{"compound": "Zr2Mn3Ga", "space_group": "P63/mmc, #194", "method": "r²SCAN", "resistivity times mean free path along worst axis [×10⁻¹⁶ Ω m²]": 27.4}